Fe₅Co₂ in #166 by r2SCAN+rVV10 => magnetic moment 17.23 μB per formula unit
CaPt₂Al in #194 by r²SCAN => total spin moment per formula unit 0.00 μB
AgGeSb2 in Pm by r2SCAN+rVV10 => magnetic moment 0.00 μB/formula unit
Ta₂O₄(CO₃) in #14 by r²SCAN => net magnetic moment per formula unit 0.00 μB
Zr4CrN5 in R-3m by MS2 (remark: another spin order may be lower) => total spin moment per formula unit 2.27 μB
CaPb₂As₂ in #166 by r2SCAN+rVV10 => net magnetic moment 0.00 μB/formula unit
PdNi in #166 by GGA-PBEsol => net moment per formula unit 1.07 μB
Y₂MnAl₄Ge₂ in #139 by r²SCAN (remark: another spin order may be lower) => total spin moment 1.72 μB per formula unit
HfP₂S₆ in #43 by r²SCAN => magnetic moment per formula unit 0.00 μB
Zn₄SnO₅ in #61 by r2SCAN+rVV10 => magnetic moment 0.00 μB per formula unit
CsVP2S7 in C2 by r²SCAN (remark: other calculations of this phase find no net moment) => magnetic moment 2.00 μB per formula unit
HfTiNb₂O₈ in #121 by mBJ (remark: another spin order may be lower) => total magnetic moment per formula unit 2.00 μB